{"formula": "Ba2Si3O8", "sg": "P21", "case": "N on O's site, site 2a at 0.5 0.36 0.71, in the growth that favours it most", "xc": "r2SCAN with HSE06 band edges", "formation energy with the Fermi level at midgap [eV]": 1.64}
{"formula": "monoclinic HfO2", "sg": "P21/c", "case": "interstitial Na, in the growth that favours it most", "xc": "r2SCAN with HSE06 band edges", "remark": "further charges may be stable", "formation energy with the Fermi level at midgap [eV]": 1.11}
{"formula": "ZnCaSrP2", "sg": "No. 36", "case": "Sr vacancy defect (VSr), at the chemical potential limit most favorable to the defect", "xc": "r2SCAN with HSE06 band edges", "formation energy with the Fermi level at midgap [eV]": 2.27}
{"formula": "BaMg2P2", "sg": "P-3m1", "case": "Li on Mg's site, in the growth that favours it most", "xc": "r2SCAN+rVV10 with HSE06 band edges", "remark": "further charges may be stable", "formation energy with the Fermi level at midgap [eV]": 0.50}